First-principles data

compound	symmetry	functional	result
Nb$_2$Ga$_3$	Fdd2	r2SCAN meta-GGA	electrons per atom (filled shells, Nb 4d) 4.4; band centre from the Fermi level (filled shells, Nb 4d) -2.54 eV; electrons per atom (filled shells, Ga 4s) 0.9; band centre from the Fermi level (filled shells, Ga 4s) -7.54 eV; electrons per atom (filled shells, Ga 4p) 2.1; band centre from the Fermi level (filled shells, Ga 4p) -4.13 eV
EuCuScS$_3$	Cmcm	r2SCAN meta-GGA	electrons per atom (filled shells, Eu 5d) 1.4; electrons per atom (filled shells, Eu 4f) 6.9; band centre from the valence band top (filled shells, Eu 4f) -0.09 eV; electrons per atom (filled shells, Cu 3d) 9.7; band centre from the valence band top (filled shells, Cu 3d) -3.31 eV; electrons per atom (filled shells, Sc 3d) 1.7
Ca$_2$AuSi	P2$_1$/m	r2SCAN meta-GGA	electrons per atom (filled shells, Au 5d) 9.7; band centre from the Fermi level (filled shells, Au 5d) -5.03 eV; electrons per atom (filled shells, Si 3p) 4.0; band centre from the Fermi level (filled shells, Si 3p) -1.97 eV
MgFeV(P2O7)2	P1	r2SCAN+U	electrons per atom (filled shells, O 2p) 5.1; band centre from the valence band top (filled shells, O 2p) -4.56 eV
Ni$_{13}$Ga$_5$	C2/m	r2SCAN meta-GGA	electrons per atom (filled shells, Ni 3d) 8.9; band centre from the Fermi level (filled shells, Ni 3d) -1.86 eV; electrons per atom (filled shells, Ga 4s) 1.2; band centre from the Fermi level (filled shells, Ga 4s) -7.54 eV; electrons per atom (filled shells, Ga 4p) 2.5; band centre from the Fermi level (filled shells, Ga 4p) -4.33 eV
Ti$_3$PtGa$_2$	P4/mmm	r2SCAN meta-GGA	electrons per atom (filled shells, Ga 4p) 2.5; band centre from the Fermi level (filled shells, Ga 4p) -3.25 eV
C$_{19}$H$_{14}$F$_3$OP	P$\bar{1}$	r2SCAN+rVV10	electrons per atom (filled shells, O 2p) 5.0; band centre from the valence band top (filled shells, O 2p) -1.43 eV; electrons per atom (filled shells, F 2p) 5.3; band centre from the valence band top (filled shells, F 2p) -5.43 eV
Ag$_2$PoS$_3$	Cc	r2SCAN meta-GGA	electrons per atom (filled shells, Ag 4d) 9.8; band centre from the valence band top (filled shells, Ag 4d) -3.15 eV; electrons per atom (filled shells, Po 6p) 3.0; electrons per atom (filled shells, S 3p) 4.8; band centre from the valence band top (filled shells, S 3p) -2.95 eV